First-principles data

orthorhombic Fe2YSiC (Cmcm), double counting: fixed, bands: pbesol, kelvin: 600 by PBEsol+DMFT at 600 K with a fixed double counting → relative DMFT spectral weight of the magnetic ions at the poorer gap edge (taken as 0 for no gap or a gap set by a wide band) 0.00 %
rhombohedral RuTiO3 (R-3m) by PBEsol+U → magnetic moment 0.00 Bohr magnetons per atom
monoclinic BeNa2B2O5 (C2/c), F_O, site 8f at 0.17 0.09 0.87 by r²SCAN with HSE06 band edges → ZPL for capture of a valence-band hole (initial charge state -1) 4.50 eV, relaxation energy for hole capture in charge state -1 2.08 eV, mean phonon energy ħω for hole capture at q = -1 99 meV, classical hole capture barrier from the configuration coordinate diagram (initial charge -1) 0.71 eV, emission peak energy for radiative hole capture in charge state -1 2.43 eV, full width at half maximum of the emission band at 300 K for hole capture at charge -1 1.09 eV
Na2AgZrF8 (Cmmm) by r2SCAN → magnetic moment 0.00 Bohr magnetons per atom
tetragonal ordered Mg0.25Hg0.5Zn0.25Te (P-4m2), on the lattice of CdHg2ZnTe4 by HSE06 → lowest optical phonon frequency at Γ (imaginary shown as negative) 25.41 cm⁻¹
CdSnAsP (R3m) by r²SCAN+rVV10 → arithmetic mean of the phonon frequencies 167 cm⁻¹, Debye characteristic temperature from the first moment of the phonon spectrum 321 K, maximum phonon gap width Δω_max 85 cm⁻¹, E_ZPE 31.1 meV/atom, constant-volume specific heat capacity at 298 K 0.276 J/g·K
C28H26N4O6 (P-1) by r²SCAN with spin–orbit coupling → hole-band spin splitting 0.00 meV, k-linear spin-splitting coefficient of the valence band 0.00 eV Å, conduction-electron spin splitting 0.00 meV, SOC-induced spin-splitting parameter α (conduction band) 0.00 eV Å
hexagonal AlNiLa3S7 (P63), Li_Ni, 1 in 4 by PBEsol+DMFT (remark: not the ground state) → largest persistent d-electron local moment in the paramagnet 1.624 μ_B, largest equal-time local magnetic moment of any d shell 1.762 μ_B
monoclinic ordered CuIn0.5Ga0.5TeSe (C2), v_Ga by r²SCAN+rVV10 with HSE06 band edges (remark: further charges may be stable) → unpaired electron number in the q = -2 state 1, unpaired electron number in the q = -3 state 0.00
SrPdH6 (R-3m) by HSE06 → ρ 3.999 g cm⁻³, ⟨dNN⟩ 1.746 Å, length of lattice vector a 4.832 Å, unit cell dimension c 12.33 Å, mean distance between the palladium site and the 6 closest atoms 1.613 Å
tetragonal InAsS4 (I-4) by r²SCAN+rVV10 and r²SCAN → effective LO phonon energy ħω_LO 26 meV
monoclinic CdAg2GeTeSe3 (Cm), v_Te, in the growth that favours it most by r²SCAN+rVV10 with HSE06 band edges (remark: further charges may be stable) → ΔEf(q = 0) with the Fermi energy at the VBM 1.48 eV
tetragonal Ca2Sb (I4/mmm) by r²SCAN+rVV10 → Vzz at the Sb nucleus -3.53 ×10²¹ V/m², asymmetry parameter of the electric field gradient at Sb 0.00, absolute value of eQV_zz/h at the antimony nucleus 46.3 MHz, frequency of the uppermost Sb NQR line 13.9 MHz
orthorhombic ordered Sb2Se1.5S1.5(010) slab (Pmc21), S-terminated, with Sb, Se, Se and Sb beneath by r²SCAN+rVV10 → surface energy σ 0.40 J m-2
ThTe(110)/Cu(111) by r²SCAN+rVV10 → work of interfacial separation 2.27 J m-2, d_min (film–substrate) 2.68 Å, Φ(ThTe) − Φ(Cu) -2.28 eV
NbN (I41md), (001) surface, ending in Nb over N, from the bulk band edges by HSE06 → surface ionization potential (IP) 5.24 eV
trigonal Ba3As2S8 (P-3m1), +1.5% biaxial strain in the (0001) plane by r2SCAN → E_onset (α = 10 μm⁻¹) 3.395 eV, reflectance (589 nm) 18.59 %, real refractive index (589 nm) 2.515, optical constant k at λ = 589 nm 0.024, real refractive index (193 nm) 2.319, optical constant k at λ = 193 nm 1.651
tetragonal Sn4CuPt3Ba2 (P-4m2) by r2SCAN → absolute value of eQV_zz/h at the copper nucleus 4.04 MHz, frequency of the uppermost Cu NQR line 2.02 MHz
cubic CdSrRb2Cl6 (Fm-3m) by r²SCAN+D3(BJ) → electron effective mass m* 0.41 m_e
rhombohedral Cr2ZnBaO8 (R-3), at 600 K by r2SCAN → phononic part of the thermal conductivity for heat flow along the crystallographic a axis 1.3 W/(m K), b-axis lattice thermal conductivity 1.3 W/(m K), LTC along the c-axis 0.92 W/(m K)
orthorhombic Rh4Y3Ge4 (Immm) by r2SCAN → reflectivity at 450 nm 42 %, reflectivity at 550 nm 49 %, reflectivity at 633 nm 56 %, reflectivity at 650 nm 58 %
LaCuGe (P-6m2) by r2SCAN → N_5d(EF) of La in states/(eV·La atom) 0.77, N_4f(EF) of La in states/(eV·La atom) 0.056, N_3d(EF) of Cu in states/(eV·Cu atom) 0.050, N_4s(EF) of Ge in states/(eV·Ge atom) 0.005, N_4p(EF) of Ge in states/(eV·Ge atom) 0.22
cubic ordered Mg0.25Cd0.75Te (P-43m) by r²SCAN+rVV10 → ρ 5.28 g cm⁻³, energy above the lowest-energy combination of other phases 2 meV/atom, cohesion energy 2.62 eV per atom
orthorhombic Au3Ag2Ge (Cmmm) by r2SCAN → DOS at EF with SOC 0.31 per eV per atom